First-principles data

r²SCAN with HSE06 band edges gives a N vacancy in Si(CN2)2 (silicon dicarbodiimide) [#224] (equilibrated with the crystal's decomposition phases) (remark: The perfect crystal gains by a distortion that a defect or a carrier set off in another calculation, so it is probably unstable at 0 K, and these numbers are for the undistorted form; From another starting structure this defect rearranged the whole cell, so a lower form exists, its energies are upper limits, and its levels may be wrong) a formation energy (charge +1, Fermi level at VBM) of -0.02 eV, a formation energy (charge 0, Fermi level at VBM) of 2.88 eV and a formation energy (charge -1, Fermi level at VBM) of 7.03 eV. r²SCAN with HSE06 band edges gives substitutional O on the P site in Mg2 P4 Si1 Sn1 [#82] (in the growth regime where the defect forms most readily) a formation energy (charge +1, Fermi level at VBM) of 1.22 eV, a formation energy (charge 0, Fermi level at VBM) of 2.16 eV and a formation energy (charge -1, Fermi level at VBM) of 3.44 eV.